Computed values

NiTaO₄ (I4₁md)
functional: N12-SX
magnetic moment per formula unit: 1.00 μB

MnSnF₆ (P312)
functional: r²SCAN+U
total spin moment: 0.00 μB/formula unit

Ag2HgGeTeS3 (P1)
functional: r²SCAN+rVV10
net magnetic moment: 0.00 μB per formula unit

NiPd2F6 (P42/mnm)
functional: r²SCAN+U
total spin moment: 0.00 μB per formula unit